DFT results

Within MACE-MPA-0 (machine-learned potential), hexagonal LuAuGe (space group #186) is found to have a unit-cell volume (6 atoms) of 121.4 Å³.

Within HSE06, orthorhombic aluminium arsenide (space group #63) is found to have a unit-cell volume (Z = 4) of 144.6 Å³.